| Formula | Space group | Method | Result |
|---|---|---|---|
| Pd2K4PoSe2S | Cm, no. 8 | vdW-DF-cx | unit cell volume (20 atoms) 555.0 Å³; volume per atom 27.75 Å³ |
| Cu5Mg | P-62m, no. 189 | r2SCAN | unit-cell volume 74.82 Å³; number of atoms in the cell 6 |
| In2PdBa2 | C2/m, no. 12 | r2SCAN | cell volume (Z = 4) 665.0 Å³ |
| Ga2GeTe | I-42d | r2SCAN+D3(BJ) | unit cell volume (Z = 4) 417.7 Å³ |
| Au5Pd6As | Immm, no. 71 | r2SCAN | conventional cell volume (Z = 2) 387.8 Å³ |
| V3ZnO7 | Pnma, no. 62 | r2SCANh | unit cell volume (44 atoms) 531.1 Å³; volume per atom 12.07 Å³ |
| AuIrSc4 | P4/mmm, no. 123 | TM | cell volume V 122.1 Å³; number of atoms in the cell 6 |
| CaPd2GeSi | I4mm | PET-OMAD-S (machine-learned potential) | volume of the conventional unit cell 176.5 Å³; number of formula units Z 2 |
| Ni2CoTi | P4/mmm, no. 123 | EAM (force field) | conventional cell volume (Z = 1) 49.41 Å³; volume per atom 12.35 Å³ |
| Na2PdCl6 | R-3 | HSE06+D3(BJ) | unit cell volume (hexagonal axes) 601.0 Å³; number of atoms in the cell 27; volume per atom 22.26 Å³ |
| Pd2CsAs2 | P4/mmm, no. 123 | r2SCAN | conventional cell volume 129.5 Å³; number of formula units Z 1 |
| HfGeSi2O8 | Pmmm | PBEsol | volume of the conventional unit cell 115.6 Å³; number of atoms in the cell 12 |
| Ir8Co | I4/mmm | MACE-MPA-0 (machine-learned potential) | unit-cell volume (18 atoms) 253.8 Å³ |
| Ir3HfSc2 | P2/m, no. 10 | HSE06 | volume of the conventional unit cell (Z = 1) 101.0 Å³ |
| Mg2Cd2SSe3 | P3m1, no. 156 | PET-OMAD-S (machine-learned potential) | unit-cell volume 210.0 Å³; number of formula units Z 1 |
| B3 aluminum monophosphide | - | PBEsol | cell volume (Z = 4) 163.5 Å³ |